Compound, Symmetry, Case, Method, Remark, Result
LuAlO3, Imma, electron transport, HSE06+SOC, -, thermopower at 900 K for a doping level of 1e+18 cm⁻³ -586 μV K⁻¹; thermopower at 900 K for a doping level of 1e+19 cm⁻³ -388 μV K⁻¹; thermopower at 900 K for a doping level of 1e+20 cm⁻³ -200 μV K⁻¹; thermopower at 900 K for a doping level of 1e+21 cm⁻³ -65 μV K⁻¹
monoclinic ZrO2, -, "oxygen-vacancy-assisted migration of oxygen-site nitrogen, singly negative", r2SCAN, this method missed its lab check, Em along [0 1 0] 2.69 eV
wollastonite (CaSiO3), P-1, "calcium vacancy, site 2i at 0.03 0.25 0.01", HSE06, -, (+2/+1) thermodynamic transition level above the valence band edge 0.87 eV; (+2/+1) thermodynamic transition level below the conduction band edge 5.79 eV; (+1/-1) thermodynamic transition level above the valence band edge 1.63 eV; (+1/-1) thermodynamic transition level below the conduction band edge 5.03 eV; (-1/-2) thermodynamic transition level above the valence band edge 1.68 eV; (-1/-2) thermodynamic transition level below the conduction band edge 4.98 eV
TaGe2, Pnma, (102) surface, r2SCAN, -, surface energy γ 1.29 J m⁻²
CaPdSn4, Cmmm, -, r2SCAN, -, bulk resistivity times mean free path along the axis where the product is largest 41.6 ×10⁻¹⁶ Ω m²
SnS2, Fd-3m, -, r2SCAN, -, Sn–S nearest-neighbor distance 2.58 Å
Dy2W3O12, C2/c, at 300 K, r2SCAN, -, phonon frequency below which 50% of the heat is carried for a grain size of 100 nm 50 1/cm; phonon frequency below which 90% of the heat is carried for a grain size of 100 nm 294 1/cm
TiV6W5, Immm, -, r2SCAN, -, "number of 3d electrons per titanium atom in filled states 2.9; titanium 3d band centre (filled states only, Fermi level at zero) -1.47 eV; number of 3d electrons per vanadium atom in filled states 3.9; vanadium 3d band centre (filled states only, Fermi level at zero) -1.56 eV; number of 5d electrons per tungsten atom in filled states 5.1; tungsten 5d band centre (filled states only, Fermi level at zero) -2.16 eV"
Nb4Mn2Si5, Ibam, -, r2SCAN, -, Mn–Si nearest-neighbor distance 2.44 Å; Si–Si nearest-neighbor distance 2.49 Å; Nb–Si nearest-neighbor distance 2.51 Å
Sr4Pt3Ga, Pmm2, -, r2SCAN, "metallic, and in good metals electrons carry most of the heat", "K/μ 2.20; longitudinal elastic wave velocity (vl) 3.16 km s⁻¹; speed of sound (transverse waves) 1.68 km s⁻¹; average acoustic velocity 1.88 km s⁻¹; Debye temperature (ΘD) 185 K; κL,min 0.40 W/m·K"
ScInSe3, Cmc21, -, r2SCAN+rVV10, -, computed min. direct gap 1.43 eV
Ti4AlGeC2, P-6m2, -, r2SCAN, -, imaginary part of the interband dielectric function at 0.5 eV 39; imaginary part of the interband dielectric function at 0.75 eV 31; imaginary part of the interband dielectric function at 1 eV 31; imaginary part of the interband dielectric function at 1.25 eV 27; imaginary part of the interband dielectric function at 1.5 eV 22; imaginary part of the interband dielectric function at 2 eV 16
ZrTiVS6, Cm, -, r2SCAN+D3(BJ), -, average S-site bond length (3 nearest neighbors) 2.454 Å
TiVO4(010) slab, P2_1/m, 5.5 Å film, HSE06, -, computed energy gap 2.07 eV
ordered Zr0.125Ti0.875N, Fm-3m, -, r2SCAN, -, orientation-averaged linear expansion coefficient α(300 K) 8.0 ×10⁻⁶ K⁻¹; mean αL (300–1000 K) 9.5 ×10⁻⁶ K⁻¹; fully quasi-harmonic thermal expansion coefficient at room temperature 8.3 ×10⁻⁶ K⁻¹; electronic part of the thermal expansion 0.1 ×10⁻⁶ K⁻¹; Gruneisen constant at room temperature 2.07; thermal pressure coefficient at room temperature 6.7 MPa/K
Na2(HPO3F)2·5H2O, C2/c, -, r2SCAN+rVV10, -, energy above hull (E_hull) 8 meV atom⁻¹; cohesive energy (E_coh) 4.08 eV atom⁻¹; density ρ 1.94 g/cm3
FePSe(100) slab, P2_1/c, "terminated by Se over Fe, from the bulk band edges", r2SCAN, -, surface ionisation energy 5.21 eV
AgGaGeSe4, I-4, -, r2SCAN+rVV10 and r2SCAN, signs depend on the cell's orientation, piezoelectric strain tensor component d14 4.5 pC/N; piezoelectric strain tensor component d15 -0.4 pC/N; piezoelectric strain tensor component d31 1.4 pC/N; piezoelectric strain tensor component d36 3.5 pC/N
HfNi5P2, Immm, -, r2SCAN, -, "number of 5d electrons per hafnium atom in filled states 3.1; hafnium 5d band centre (filled states only, Fermi level at zero) -3.35 eV; number of 3d electrons per nickel atom in filled states 8.8; nickel 3d band centre (filled states only, Fermi level at zero) -2.43 eV; number of 3p electrons per phosphorus atom in filled states 3.8; phosphorus 3p band centre (filled states only, Fermi level at zero) -5.88 eV"
HfRhPtSi, I-4m2, on the lattice of HfRhPtAl, PBEsol, -, average DOS within approximately ±0.2 eV of the Fermi level 0.943 states/eV per atom; ⟨vF⟩ 2.265 10⁵ m/s; unscreened plasma energy averaged over polarisation directions 3.609 eV; ⟨ρλ⟩ (orientational average) 10.33 10⁻¹⁶ Ω m²; (ρλ)_c 10.79 10⁻¹⁶ Ω m²
Ca5In2As6, Pbam, -, r2SCAN+rVV10, -, EFG tensor eigenvalue Vzz for In 9.21 ×10²¹ V/m²; electric field gradient asymmetry η at the indium nucleus 0.24; abs(CQ) for In 172 MHz; In NQR frequency ν_NQR (highest line) 28.5 MHz
Sr2LaSbO6, P2_1/c, electron transport, r2SCAN+SOC, -, thermopower at room temperature for a doping level of 1e+18 cm⁻³ -458 μV K⁻¹; thermopower at room temperature for a doping level of 1e+19 cm⁻³ -266 μV K⁻¹; thermopower at room temperature for a doping level of 1e+20 cm⁻³ -122 μV K⁻¹; thermopower at room temperature for a doping level of 1e+21 cm⁻³ -54 μV K⁻¹
AgGa4Sn, C2/m, -, r2SCAN, -, "number of 4d electrons per silver atom in filled states 9.7; silver 4d band centre (filled states only, Fermi level at zero) -5.60 eV; number of 4s electrons per gallium atom in filled states 1.3; gallium 4s band centre (filled states only, Fermi level at zero) -5.66 eV; number of 4p electrons per gallium atom in filled states 1.9; gallium 4p band centre (filled states only, Fermi level at zero) -3.59 eV"
LiPt7, Fm-3m, -, LDA, -, total magnetic moment per atom 0.00 μB/atom